| crystal | space group | system | theory | remark | result |
|---|---|---|---|---|---|
| orthorhombic C8H2Cl2N2O2 | Pnma | - | r2SCAN+rVV10 | - | effective mass of electrons along the crystallographic b axis 2.3 m_e; electron effective mass along the a axis 2.3 m_e; c-axis electron effective mass 3.0 m_e |
| CuZn2AlS4 | I-42m | Cu vacancy | r2SCAN with HSE06 band edges | - | acceptor level (1-/0) above Ev 0.18 eV; acceptor level (1-/0) below Ec 2.90 eV |
| rhombohedral zinc manganese tin oxide ZnMn2SnO6 | R3 | - | r2SCAN+U | - | cell volume per atom 10.9 Å³ per atom |
| tetragonal FeGa3 intermetallic | P4_2/mnm | (100)-oriented surface, outermost layer 2 Ga, subsurface FeGa2, from the bulk band edges | DFT-HSE06 | - | VBM depth below vacuum 4.67 eV |
| rhombohedral PbMo(BO3)2 | R-3 | - | r2SCAN+U | - | mh (∥ ab) 1.4 m_e; mh* (∥ c) 5.9 m_e |
| orthorhombic Sc5Fe2Cu intermetallic | Fmmm | Ag substituting for Cu, 1 in every 4 substituted | DFT-r2SCAN | - | lattice parameter along the a axis 9.533 angstrom; cell length b 9.543 angstrom; unit-cell parameter c 13.28 angstrom; average distance from the dopant site to its 8 nearest neighbors 2.953 angstrom; per-atom volume change ΔV/V0 1.155 % |
| cubic silver cobalt telluride AgCo2Te4 | Fd-3m | - | DFT-r2SCAN | - | ħω_p (intraband, unscreened) 2.97 eV; energy of the lowest-lying plasmon 17.35 eV; αs (opaque sample) 53 %; T_lum (film thickness 10 nm) 33 %; mean imaginary dielectric constant ε₂ due to interband transitions at wavelengths of 800 to 2500 nm 19 |
| monoclinic Ca6MgAg5 intermetallic | P2/m | - | DFT-r2SCAN | - | C_abs/V of a small sphere in water (400–700 nm) 46 μm²/μm³; C_abs/V of a small sphere in water (700–1350 nm) 7.0 μm²/μm³ |
| K2NaAcBr6 | P21/c | - | r2SCAN+rVV10 | - | absolute value of the nuclear quadrupole coupling constant of sodium 0.379 MHz; highest ν_NQR(Na) 0.199 MHz; main component Vzz of the EFG tensor at Ac -2.99 ×10²¹ V/m²; asymmetry parameter of the electric field gradient at Ac 0.43 |
| KAsF4 | C2 | +1.5% biaxial strain in the (001) plane, other dimensions held | G0W0+BSE | - | binding energy Eb of the lowest-energy direct exciton 2.306 eV; lowest bright exciton energy 6.291 eV; 589 nm refractive index with excitonic contributions included 1.493 |
| hexagonal Rb2GeSi3O9 | P6_3/m | - | DFT-r2SCAN | - | F_vib(50 K) 85 meV atom⁻¹; F_vib(100 K) 84 meV atom⁻¹; F_vib(200 K) 75 meV atom⁻¹; F_vib(298 K) 59 meV atom⁻¹; F_vib(600 K) -20 meV atom⁻¹; F_vib(1000 K) -178 meV atom⁻¹ |
| tetragonal Ca2GeSiN4 | I-4 | N-site vacancy, chemical potentials set by the host's decomposition products | r2SCAN with HSE06 band edges | further charges may be stable | energy of formation for net charge +3 with the electron chemical potential at the VBM -1.93 eV; energy of formation for net charge +2 with the electron chemical potential at the VBM -1.16 eV; energy of formation for net charge +1 with the electron chemical potential at the VBM -0.17 eV; energy of formation for net charge 0 with the electron chemical potential at the VBM 2.97 eV; energy of formation for net charge -1 with the electron chemical potential at the VBM 6.28 eV |
| VO2 | C2/c | - | r2SCAN+U shifted to the HSE06 gap | - | calculated E_onset − Eg 0.17 eV; direct-transition absorption onset at α = 10 × 10⁴ cm⁻¹ 2.63 eV; α_direct at λ = 589 nm 0.00 per μm; ideal solar cell efficiency η (thickness L = 0.5 μm, direct absorption) 12.5 % |
| cubic Y2IrCu intermetallic | Fm-3m | - | DFT-r2SCAN | - | Y–Cu nearest-neighbor distance 2.97 angstrom; Y–Ir nearest-neighbor distance 2.97 angstrom |
| trigonal lanthanum hafnium tantalum oxide LaHfTaO6 | P-31c | positive charge carriers (holes) | r2SCAN with spin–orbit coupling | - | Seebeck coefficient (1e+18 cm⁻³ doping, 600 K) 775 μV/K; Seebeck coefficient (1e+19 cm⁻³ doping, 600 K) 577 μV/K; Seebeck coefficient (1e+20 cm⁻³ doping, 600 K) 379 μV/K; Seebeck coefficient (1e+21 cm⁻³ doping, 600 K) 185 μV/K |
| rhombohedral MgAs2Te4 | R-3m | - | r2SCAN+rVV10 | - | monolayer electron affinity 4.12 eV; monolayer thickness t (top to bottom atomic plane) 10.27 angstrom; layer strain upon isolation from the bulk -0.3 %; layer-to-layer distance in the crystal 13.38 angstrom; minimum interatomic separation between neighbouring layers 3.93 angstrom |
| YCrCl6 | C2 | - | r2SCAN+U+rVV10 shifted to the HSE06 gap | - | RI (λ = 589 nm, ⊥ ab plane) 1.85; refractive index for 589 nm light polarised parallel to the a-axis 1.89; index of refraction along b at a wavelength of 589 nm 1.89 |
| cubic copper nickel chromium selenide CuNiCr4Se8 | F-43m | neutral Cr-site vacancy, Cr-rich | DFT-r2SCAN | - | defect formation energy without geometry optimisation 3.93 eV |
| monoclinic K3NpSi2O8 | C2/m | - | DFT-r2SCAN | - | net spin moment 0.14 μ_B/atom |
| tetragonal HfGeMoO6 | P4_2nm | - | DFT-HSE06 | - | calculated E_gap 1.80 eV |
| orthorhombic Zr5Si2As2 | Cmce | - | DFT-r2SCAN | - | mean imaginary dielectric constant ε₂ due to interband transitions at wavelengths of 800 to 2500 nm 39 |
| monoclinic Ca2ScSbO6 | C2/m | - | DFT-HSE06 | - | electronic part of the relative permittivity (εel) 3.67; refractive index n 1.91; birefringence Δn 0.012; electronic zero-frequency reflectivity R(0) 0.098; electronic polarizability αe 13.8 Å³ per formula unit |
| trigonal sodium cobalt gold hydride Na2CoAuH6 | P-3m1 | - | DFT-HSE06 | - | calculated minimum vertical gap between the valence and conduction bands 2.32 eV; calculated band-gap energy (incl. SOC) 1.82 eV; calculated direct band gap with SOC 2.22 eV |
| RbTbTe2 | R-3m | - | r2SCAN+rVV10 | 4f levels left out | energy above the ground-state hull 0.0 meV atom⁻¹; density 5.62 g/cm³; E_form (SOC) -1.644 eV per atom |